Computed values

We ran DFT-r2SCAN on ZnZr4As in P4/mcc, tetragonal and found that its mean Bader charge (Zr) is 0.73 e, its mean Bader charge (Zn) is -1.38 e and its mean Bader charge (As) is -1.52 e.

We ran DFT-r2SCAN on La3Pd4Ga7 in C2/m and found that its mean Bader charge (La) is 1.49 e, its mean Bader charge (Pd) is -1.00 e and its mean Bader charge (Ga) is -0.07 e.

When V7SrO12 in C2/m, monoclinic is calculated with r2SCAN+U, the mean Bader charge (Sr) is 1.61 e, the mean Bader charge (V) is 1.99 e and the mean Bader charge (O) is -1.29 e.

We ran DFT-r2SCAN on Ir4NiW3 in I4/mmm, tetragonal and found that its mean Bader charge (W) is 1.02 e, its mean Bader charge (Ni) is 0.08 e and its mean Bader charge (Ir) is -0.79 e.

When LaAuZn3 in Cmcm is calculated with DFT-r2SCAN, the mean Bader charge (La) is 1.60 e, the mean Bader charge (Au) is -1.17 e and the mean Bader charge (Zn) is -0.14 e.

We ran DFT-r2SCAN on SmLi3Sb2 in P-3m1, trigonal and found that its mean Bader charge (Li) is 0.86 e, its mean Bader charge (Sm) is 1.62 e and its mean Bader charge (Sb) is -2.10 e.

We ran DFT-r2SCAN on Zr6CuAg in I4/mmm and found that its mean Bader charge (Zr) is 0.40 e, its mean Bader charge (Cu) is -1.11 e and its mean Bader charge (Ag) is -1.30 e.

When HfZr2Ru5Si2 in P4/mbm is calculated with DFT-r2SCAN, the mean Bader charge (Hf) is 1.59 e, the mean Bader charge (Zr) is 1.75 e, the mean Bader charge (Ru) is -1.27 e and the mean Bader charge (Si) is 0.65 e.